Task: estimate the r²SCAN with HSE06 band edges result for a titanium vacancy defect (v_Ti) in bismuth pyrotitanate (Bi₂Ti₂O₇) [C2/m] (remark: further charges may be stable).
Answer: N_unpaired (q = -4) 0.00

Task: estimate the r²SCAN+rVV10 with HSE06 band edges result for I4/mmm TiAl3(112) on P63mc BeO(10-10) (remark: this method failed a lab check: a barrier's change between two metals on one substrate).
Answer: electron injection barrier 4.71 eV and hole injection barrier 4.88 eV

Task: estimate the r2SCAN result for Y3Pt2Ga9 [Immm].
Answer: average volume per atom 18.3 Å³/atom

Q: What does r2SCAN give for LaAu₂AlSn [P4/nmm]?
A: The electronic DOS at the Fermi energy is 0.36 per eV per atom.